At the r2SCAN+rVV10 level, macedonite (lead titanium oxide) shows a cell volume V of 63.35 Å³ and a number of atoms in the cell of 5. At the r2SCAN+rVV10 level, HfZr2S3 (P4/nmm) shows a volume of the unit cell (Z = 2) of 211.0 Å³ and a volume per atom of 17.58 Å³. At the DFT-HSE06 level, TiNi5 (Cmmm) shows a cell volume of 132.7 Å³ and a number of formula units Z of 2. According to DFT-PBE, rock salt calcium sulphide has a unit cell volume (8 atoms) of 186.8 Å³ and a volume per atom of 23.35 Å³. At the DFT (LDA) level, Ga3As2N (Cmc2_1) shows a cell volume V of 429.4 Å³ and a number of atoms in the cell of 24. At the DFT-PBEsol level, BiTaO4 (I41/amd) shows a volume of the unit cell of 375.6 Å³ and a number of atoms in the cell of 24. At the r2SCAN+rVV10 level, MnInAlS4 (I-4) shows a cell volume V of 317.9 Å³ and a number of atoms in the cell of 14. At the MS-B86bl level, Cu2IrAg (P4/mmm) shows a unit cell volume (Z = 1) of 53.38 Å³. At the DFT-r2SCAN level, CeNiSb (F-43m) shows a volume of the conventional unit cell of 275.5 Å³, a number of formula units Z of 4 and a volume per atom of 22.96 Å³. According to r2SCAN+U, stannous tungstate (SnWO4) (Cmmm) has a volume of the conventional unit cell (12 atoms) of 143.2 Å³. At the PET-OMAD-S (machine-learned potential) level, InAl5N4As2 (R3) shows a unit-cell volume (hexagonal axes) of 572.1 Å³ and a number of formula units Z of 3. At the DFT-PBEsol level, CuAg3Cd2Si2S4Te4 (C2) shows a conventional cell volume of 797.3 Å³ and a number of atoms in the cell of 32. At the DFT-r2SCAN level, Cr2Ni5Rh2 (C2/m) shows a volume of the unit cell of 211.9 Å³, a number of formula units Z of 2 and a volume per atom of 11.77 Å³. According to r2SCAN+rVV10, Cs2EuCdSb2 (Pmc2_1) has a volume of the conventional unit cell of 433.7 Å³ and a number of atoms in the cell of 12. According to SOGGA, Rh3Pt3Au2Zn4 (I4/mmm) has a cell volume V (24 atoms) of 338.0 Å³. At the DFT-PBEsol level, CdZn3Se2Te2 (R3m) shows a unit cell volume (hexagonal axes, 24 atoms) of 636.3 Å³ and a volume per atom of 26.51 Å³.